{"compound": "indium(III) sulfide", "space_group": "I41/amd", "method": "r2SCAN+SOC", "intrinsic σ/τ at 900 K [×10¹⁸ per Ω m s]": 0.0017}
{"compound": "Th2Re2Si2C", "space_group": "C2/m", "method": "HSE06+SOC", "intrinsic σ/τ at room temperature [×10¹⁸ per Ω m s]": 36, "intrinsic σ/τ at 600 K [×10¹⁸ per Ω m s]": 40, "intrinsic σ/τ at 900 K [×10¹⁸ per Ω m s]": 47}
{"compound": "InGeSe", "space_group": "R-3m", "method": "HSE06+SOC", "intrinsic σ/τ at 600 K [×10¹⁸ per Ω m s]": 0.0025, "intrinsic σ/τ at 900 K [×10¹⁸ per Ω m s]": 0.045}
{"compound": "BiInS", "space_group": "C2/m", "method": "HSE06+SOC", "intrinsic conductivity per relaxation time σ/τ at room temperature along the least conductive axis [×10¹⁸ per Ω m s]": 0.00024, "intrinsic conductivity per relaxation time σ/τ at 600 K along the least conductive axis [×10¹⁸ per Ω m s]": 0.035, "intrinsic conductivity per relaxation time σ/τ at 900 K along the least conductive axis [×10¹⁸ per Ω m s]": 0.22}
{"compound": "YPSe3S", "space_group": "P-1", "method": "r2SCAN+SOC", "intrinsic σ/τ at 900 K [×10¹⁸ per Ω m s]": 0.00016}
{"compound": "K3Ag3As2", "space_group": "R-3m", "method": "r2SCAN+SOC", "relaxation-time-normalized electrical conductivity of the undoped crystal parallel to the a axis at 600 K [×10¹⁸ per Ω m s]": 3.2e-05, "relaxation-time-normalized electrical conductivity of the undoped crystal parallel to the a axis at 900 K [×10¹⁸ per Ω m s]": 0.0041, "intrinsic c-axis conductivity per unit relaxation time (σc/τ) at T = 900 K [×10¹⁸ per Ω m s]": 0.00093}
{"compound": "Ag2HgSiSe2S2", "space_group": "Fmm2", "method": "r2SCAN+SOC", "remark": "The undoped crystal's own electrons and holes change the coefficient by 10 μV/K or more up to 10¹⁸ per cm³ at 600 K and up to 10¹⁹ at 900 K, and the second set's often at heavier doping and lower temperature too. Those values, of which some even have their sign reversed, hang on the gap, and on giving electrons and holes the same relaxation time. r2SCAN usually makes a gap too narrow. HSE06 gives these bands a gap of 1.08 eV", "intrinsic σ/τ at room temperature [×10¹⁸ per Ω m s]": 0.00029, "intrinsic σ/τ at 600 K [×10¹⁸ per Ω m s]": 0.061, "intrinsic σ/τ at 900 K [×10¹⁸ per Ω m s]": 0.45}
{"compound": "Hf2TiS6", "space_group": "C2/m", "method": "HSE06+SOC", "undoped electrical conductivity over relaxation time along the best-conducting direction at 600 K [×10¹⁸ per Ω m s]": 8.5e-05, "undoped electrical conductivity over relaxation time along the best-conducting direction at 900 K [×10¹⁸ per Ω m s]": 0.0099, "second-highest principal conductivity over scattering time at 600 K without doping [×10¹⁸ per Ω m s]": 6.7e-05, "second-highest principal conductivity over scattering time at 900 K without doping [×10¹⁸ per Ω m s]": 0.0068, "intrinsic conductivity per relaxation time σ/τ at 600 K along the least conductive axis [×10¹⁸ per Ω m s]": 3.5e-05, "intrinsic conductivity per relaxation time σ/τ at 900 K along the least conductive axis [×10¹⁸ per Ω m s]": 0.0049}